Simulation summary

Q: What does r2SCAN+rVV10 give for Sc$_{2}$S$_{3}$ [R$\bar{3}$c]?
A: The cell volume V (hexagonal axes, Z = 6) is 629.7 Å³.

Task: estimate the PET-MAD-S 1.6+D3(BJ) (machine-learned potential) result for K$_{2}$CdThS$_{4}$ [P2/m].
Answer: unit-cell volume 208.0 Å³ and number of atoms in the cell 8

Q: What does r2SCAN meta-GGA give for TiIn [Pnma]?
A: The unit cell volume is 153.4 Å³ and the number of atoms in the cell is 8.

Q: What does r2SCAN meta-GGA give for Mg2Pr [I41/amd]?
A: The volume of the conventional unit cell (12 atoms) is 341.8 Å³.

Q: What does HSE06 hybrid DFT give for La2CuAuZn4Sn2 [Amm2]?
A: The unit cell volume (Z = 2) is 433.2 Å³ and the volume per atom is 21.66 Å³.

Q: What does r2SCAN+U give for γ-NiB$_{4}$O$_{7}$?
A: The unit cell volume is 548.6 Å³ and the number of formula units Z is 6.

Q: What does HSE06 hybrid DFT give for SrCaBr$_{2}$F$_{2}$ [Pmma]?
A: The volume of the conventional unit cell is 271.3 Å³ and the number of atoms in the cell is 12.

Task: estimate the PBE+U result for Gd3CoAu2Cu3 [R-3].
Answer: unit cell volume (hexagonal axes) 1068 Å³ and number of formula units Z 6

Task: estimate the HSE06 hybrid DFT result for La6GePb2 [Amm2].
Answer: cell volume V 589.0 Å³, number of atoms in the cell 18 and volume per atom 32.72 Å³

Task: estimate the DFT (PBE) result for ω-Zr.
Answer: volume of the unit cell (3 atoms) 69.33 Å³ and volume per atom 23.11 Å³

Q: What does r2SCAN meta-GGA give for Au2Zn3Ga [Pmc21]?
A: The unit cell volume is 196.2 Å³, the number of formula units Z is 2 and the volume per atom is 16.35 Å³.

Task: estimate the DFT (PBEsol) result for InAlN$_{2}$ [P3m1].
Answer: cell volume V 51.45 Å³ and number of atoms in the cell 4

Task: estimate the PET-OMat-S (machine-learned potential) result for Pd$_{2}$PtCo$_{5}$ [Cmmm].
Answer: unit cell volume (16 atoms) 204.1 Å³ and volume per atom 12.76 Å³

Q: What does r2SCAN meta-GGA give for La$_{2}$Po$_{2}$O$_{7}$ [Fd$\bar{3}$m]?
A: The unit-cell volume is 1404 Å³ and the number of formula units Z is 8.

Task: estimate the PET-OMat-S (machine-learned potential) result for LaCuAl4Ge2 [R-3m].
Answer: unit cell volume (hexagonal axes, 24 atoms) 483.1 Å³ and volume per atom 20.13 Å³

Q: What does r2SCAN meta-GGA give for LaNiGa$_{7}$ [Cmcm]?
A: The unit cell volume is 650.2 Å³ and the number of atoms in the cell is 36.